{"formula": "PdTcF6", "sg": "R-3", "xc": "r2SCAN shifted to the HSE06 gap", "n_o(589 nm)": 1.88, "real part of the refractive index for E ∥ c at 589 nm": 1.95}
{"formula": "Ti3O5", "sg": "Cmc21", "xc": "r2SCAN+U shifted to the HSE06 gap", "refractive index at 589 nm for light polarized along a": 2.65, "refractive index for 589 nm light polarised parallel to the b-axis": 2.48, "real part of the refractive index for E ∥ c at 589 nm": 2.46, "experiment": "Ti3O5 (C2/m): refractive index 2.19 (at 589 nm, least principal value)"}
{"formula": "ZnV₂O₆", "sg": "P3̄1m", "xc": "r2SCAN shifted to the HSE06 gap", "n_o(589 nm)": 3.21, "real part of the refractive index for E ∥ c at 589 nm": 2.85}
{"formula": "RbRhSeS", "sg": "R3m", "xc": "r2SCAN shifted to the HSE06 gap", "n_o(589 nm)": 3.90, "real part of the refractive index for E ∥ c at 589 nm": 3.02}
{"formula": "C₁₃H₁₄N₂O₆S", "sg": "P1̄", "xc": "r2SCAN+rVV10 shifted to the HSE06 gap", "n (λ = 589 nm, E at 22° to c)": 1.56, "RI at 589 nm (vibration direction 17° from a)": 1.91, "index of refraction at 589 nm along a principal axis tilted 15° from b": 1.96}
{"formula": "CeY₂S₅", "sg": "Cmcm", "xc": "r2SCAN+rVV10 shifted to the HSE06 gap", "refractive index at 589 nm for light polarized along a": 2.69, "refractive index for 589 nm light polarised parallel to the b-axis": 3.00, "real part of the refractive index for E ∥ c at 589 nm": 3.08}
{"formula": "Li2MnTi2S6", "sg": "C2/m", "xc": "r2SCAN shifted to the HSE06 gap", "refractive index approximately perpendicular to (001) at a wavelength of 589 nm": 2.87, "refractive index for 589 nm light polarised parallel to the b-axis": 3.16, "RI at 589 nm (vibration direction 8° from a)": 3.52}
{"formula": "BaCuAs", "sg": "I4₁md", "xc": "r2SCAN+rVV10 shifted to the HSE06 gap", "n_o(589 nm)": 4.07, "real part of the refractive index for E ∥ c at 589 nm": 4.60}